Computed values

tetragonal CaIr<sub>4</sub>Si<sub>3</sub> [P4/mmm, #123] by r²SCAN => states at Fermi level with spin-orbit coupling 0.35 per eV per atom, cohesive energy with spin-orbit coupling 6.02 eV/atom
tetragonal SrPtAl<sub>2</sub>Si [I4mm, #107] by r²SCAN => states at Fermi level with spin-orbit coupling 0.34 per eV per atom
tetragonal Hf<sub>4</sub>VSn<sub>3</sub> [I4/mcm, #140] by r²SCAN => states at Fermi level with spin-orbit coupling 0.53 per eV per atom
hexagonal Y<sub>3</sub>NiPt<sub>2</sub>In<sub>3</sub> [P-62m, #189] by r²SCAN => states at Fermi level with spin-orbit coupling 0.70 per eV per atom
rhombohedral Ti<sub>2</sub>Rh<sub>3</sub>Sn<sub>2</sub> [R3m, #160] by r²SCAN => states at Fermi level with spin-orbit coupling 0.76 per eV per atom
monoclinic Ni<sub>2</sub>Pt [C2/m, #12] by r²SCAN => states at Fermi level with spin-orbit coupling 1.04 per eV per atom, cohesive energy with spin-orbit coupling 4.84 eV/atom
hexagonal CeIr<sub>3</sub> [P6<sub>3</sub>/mmc, #194] by r²SCAN => states at Fermi level with spin-orbit coupling 0.85 per eV per atom
orthorhombic hafnium digermanide [Fddd, #70] by r²SCAN => states at Fermi level with spin-orbit coupling 0.32 per eV per atom
HfZrRu [I4mm] by r²SCAN => states at Fermi level with spin-orbit coupling 0.93 per eV per atom, cohesive energy with spin-orbit coupling 6.38 eV/atom
orthorhombic FeCr<sub>2</sub>IrO<sub>8</sub> [Cmmm, #65] by r2SCAN+U => states at Fermi level with spin-orbit coupling 0.37 per eV per atom
orthorhombic TiIr<sub>6</sub>Zn<sub>5</sub> [Cmmm, #65] by r²SCAN => states at Fermi level with spin-orbit coupling 0.39 per eV per atom, cohesive energy with spin-orbit coupling 4.58 eV/atom
1T-rhodium ditelluride by r2SCAN+rVV10 => states at Fermi level with spin-orbit coupling 0.50 per eV per atom